At the r2SCAN+SOC level, holes in BiSbTe3 [P21/m] (remark: The undoped crystal's own electrons and holes change the coefficient by 10 μV/K or more up to 10¹⁸ per cm³ at 300 K, up to 10²⁰ at 600 K and up to 10²⁰ at 900 K, and the second set's often at heavier doping and lower temperature too. Those values, of which some even have their sign reversed, hang on the gap, and on giving electrons and holes the same relaxation time. r2SCAN usually makes a gap too narrow. HSE06 gives these bands a gap of 0.33 eV) shows a max. power factor/τ (T = 300 K) of 21 ×10¹⁰ W/(m K² s), a max. power factor/τ (T = 600 K) of 35 ×10¹⁰ W/(m K² s) and a max. power factor/τ (T = 900 K) of 40 ×10¹⁰ W/(m K² s).
According to r2SCAN+U, GdNiB5O10 [P21/c] has a bulk modulus of 169 GPa.
According to r2SCAN+rVV10 with HSE06 band edges, the point defect Br_Se in Ra2SrSe3 [P-3m1] (site 1b at 0 0 0.5) has a (0/+) charge transition level above the VBM of 2.92 eV and a (0/+) charge transition level below the CBM of 0.04 eV.
At the r2SCAN+rVV10 level, K3Sb2 [C2/c] shows a volume of 38.3 Å^3/atom.
According to RPBE, Y2Fe9Al8(0001) [R-3m] (remark: on the Al side of (0001), next to Fe and Y) has a dissociation barrier of adsorbed N2 (RPBE) of 0.49 eV and a RPBE energy of N2 fragments coadsorbed on neighboring sites of -1.53 eV.
According to r2SCAN, NbV2Pt [P4_2/mmc] has a largest magnetic moment from the spin density integrated over an atomic sphere of 1.13 Bohr magnetons and an energy of the lowest competing magnetic order relative to the lowest altermagnetic order of -61 meV per magnetic atom.
At the PET-MAD-S 1.6 (machine-learned potential) level, ordered Ta2W0.5Mo0.5(1 1 0) [P4/mmm] (6.8 Å film) shows a surface energy γ of 2.86 J m-2.
According to r2SCAN, CoNi [Pmmn] has a color coordinate L* of 87, a CIELAB red-green coordinate a* of -1, a CIELAB b* of 2 and a chroma C* of 2.
According to HSE06+SOC, n-type carriers in In6Se7 [P2_1/m] has a Seebeck coefficient at 300 K and a carrier concentration of 1e+18 cm⁻³ of -334 μV K⁻¹, a Seebeck coefficient at 300 K and a carrier concentration of 1e+19 cm⁻³ of -155 μV K⁻¹, a Seebeck coefficient at 300 K and a carrier concentration of 1e+20 cm⁻³ of -78 μV K⁻¹ and a Seebeck coefficient at 300 K and a carrier concentration of 1e+21 cm⁻³ of -24 μV K⁻¹.
According to r2SCAN+U, MnFeV2O8 [P1] has an elastic shear modulus of 91 GPa and a modulus of elasticity of 233 GPa.
At the r2SCAN level, Cr3Si-type Ti3Pt shows a DOS at the Fermi level (SOC included) of 0.72 per eV per atom and a cohesive energy including spin-orbit coupling of 5.47 eV atom⁻¹.
At the r2SCAN with HSE06 band edges level, the point defect Si_N in 4H-aluminium nitride (site 2a at 0 0 0.31) (remark: further charges may be stable) shows an emission FWHM at 300 K for hole capture in charge state -1 of 0.56 eV.
According to r2SCAN, Mg2Cd4TeSSe4 [C2/m] (-1.5% biaxial strain in the (001) plane) has a lattice parameter a of 6.838 Å, a unit-cell parameter b of 11.84 Å, a cell length c of 6.978 Å, a calculated density of 6.054 g/cm^3, an average nearest-neighbor distance of 2.736 Å and a shortest center-to-vertex distance in the Se coordination polyhedron of 2.734 Å.
At the r2SCAN+rVV10 level, AgCuAl2Te4 [I-4] shows a specific heat at constant volume at 298 K of 0.255 J/g·K.
According to r2SCAN, a (0 1 0) slab of barium cuprate (BaCuO2) [Cmcm] (top layer O, then Ba) has a surface energy γ of 0.54 J m-2.
At the r2SCAN+SOC level, Cs2Au2ZrTe4 [C222] shows a hole-band spin splitting of 10 meV, a valence-band spin-splitting constant of 0.28 eV Å, a spin splitting Δ_CB of 18 meV and a k-linear conduction-band spin-splitting coefficient of 0.47 eV Å.
According to HSE06+SOC, holes in KNO2 [Cm] has a max. power factor/τ (T = 300 K) of 14 ×10¹⁰ W/(m K² s), a max. power factor/τ (T = 600 K) of 23 ×10¹⁰ W/(m K² s) and a max. power factor/τ (T = 900 K) of 23 ×10¹⁰ W/(m K² s).
According to r2SCAN, UCoGe [Pnma] has a cobalt electric field gradient (V_zz) of 5.94 ×10²¹ V/m², a cobalt electric field gradient (EFG) asymmetry parameter of 0.32, an absolute value of eQV_zz/h at the cobalt nucleus of 60.3 MHz, a highest Co NQR frequency of 12.8 MHz, a germanium electric field gradient (V_zz) of 4.36 ×10²¹ V/m² and a germanium electric field gradient (EFG) asymmetry parameter of 0.09.
According to r2SCAN+rVV10, FrSbS2 [C2/c] has a hole band mass in a direction inclined at 18° to [001] of 2.1 m_0, a m_h* (∥ b) of 3.6 m_0 and a m_h at 18° to the (100) plane normal of 7.0 m_0.
According to r2SCAN+rVV10, C4H14Br4N2Pd [P2_1/c] has a hole effective mass along the c axis of 0.63 m_0, a m_h* (∥ b) of 0.72 m_0 and a m_h* (⊥ bc plane) of 26 m_0.
At the r2SCAN+U level, Bi2NiGeO6 [R3] shows a magnitude of the Ni spin magnetic moment with spin-orbit coupling of 1.69 Bohr magnetons.
At the r2SCAN+rVV10 with HSE06 band edges level, the point defect V_As in Sr4As2O [I4/mmm] (remark: further charges may be stable) shows an unpaired electron number in the q = +3 state of 0.00, an unpaired electron number in the q = +2 state of 1 and an unpaired electron number in the q = +1 state of 0.00.
According to SCAN+rVV10, the point defect Si_Ti in delta′-dititanium nitride (1 in 20) (remark: doubtful: it includes the strain energy of another functional's geometry) has an energy of substitution of 3.13 eV.
At the Boltzmann equation in PET-OMat, on a structure that the potential relaxed and DFT didn't level, CuVO2 [R-3m] (temperature: 300) shows a coherence (tunnelling) conductivity normalised to total κ_L at 300 K (BTE, MLIP force constants) of 1.06 %, a four-phonon scattering fraction for heat-carrying phonons at 300 K (BTE, MLIP) of 18.5 %, a phonon mean free path at which the normalized cumulative κ_L reaches 0.5 (BTE with an MLFF, T = 300 K) of 19.4 nm, a lattice thermal conductivity along the a axis at 300 K from the Boltzmann transport equation with a machine learning interatomic potential of 14.07 W/mK, a phononic thermal conductivity κ_ph parallel to the crystallographic b axis at 300 K from the BTE with a machine learning potential (MLP) of 14.07 W/mK and a κ_ph ∥ c (300 K, BTE, ML potential) of 24.70 W/mK.